NaGdTeS (R3m) by r2SCAN+rVV10 → Gd spin moment magnitude (with SOC) 6.95 μB
InPa₂Se₆ (indium protactinium selenide) (C2/m) by r2SCAN+rVV10 → Pa spin moment magnitude (with SOC) 0.39 μB
CoRh2Te2 (Ibam) by r2SCAN → Co spin moment magnitude (with SOC) 1.10 μB
Th₂Fe₂Sn₂C (thorium iron tin carbide) (C2/m) by r2SCAN → Fe spin moment magnitude (with SOC) 2.12 μB
RbCeTe4 (P4/nbm) by r2SCAN+rVV10 → Ce spin moment magnitude (with SOC) 0.97 μB
Ba5Au2Zn (I4/mcm) by r2SCAN → Zn spin moment magnitude (with SOC) 0.25 μB
Hf-Co-Ir compound HfCo₄Ir (F4̄3m) by r2SCAN → Hf spin moment magnitude (with SOC) 0.26 μB, Co spin moment magnitude (with SOC) 1.87 μB, Ir spin moment magnitude (with SOC) 0.62 μB, net spin moment μS from a spin-orbit calculation 7.19 μB per formula unit
KUBS₄ (P2₁/m) by r2SCAN → U spin moment magnitude (with SOC) 1.82 μB, net spin moment μS from a spin-orbit calculation 1.91 μB per formula unit